DFT results

Task: estimate the r²SCAN result for Hg3Cd4Te6I2 (space group No. 8).
Answer: volume of the conventional unit cell 1104 Å³, number of formula units Z 2 and volume per atom 36.80 Å³

Task: estimate the r²SCAN result for Rb2Si3B2O10 (space group No. 24).
Answer: volume of the conventional unit cell (Z = 4) 889.4 Å³ and volume per atom 13.08 Å³

Task: estimate the GGA-PBEsol result for ScZrRuFe (space group No. 216).
Answer: volume of the conventional unit cell 250.2 Å³ and number of atoms in the cell 16

Q: What does MACE-MPA-0 (machine-learned potential) give for InSc5N6 (space group No. 164)?
A: The volume of the conventional unit cell is 141.1 Å³ and the number of formula units Z is 1.